Simulation summary

[r²SCAN with HSE06 band edges] PrBO3 (Pnma), B vacancy: ZPL (e⁻ capture at q = -2) = 3.40 eV, Franck–Condon shift for electron capture at charge -2 = 1.27 eV, average phonon energy ⟨ħω⟩ for electron trapping at a defect of charge -2 = 52 meV, lower bound on the Huang–Rhys factor S for electron capture in charge state -2 = 24.6, classical ΔE_b for nonradiative electron capture at charge -2 = 0.90 eV, emission maximum assuming radiative electron capture by a center of charge -2 = 2.13 eV
[r²SCAN+rVV10] P6/mmm YSi2 (11-20)/Pnma MoGe2 (001) interface: interfacial work of separation = 2.53 J/m2, closest atomic contact across the interface = 2.42 Å, ΔΦ (YSi2 relative to MoGe2) = -0.406 eV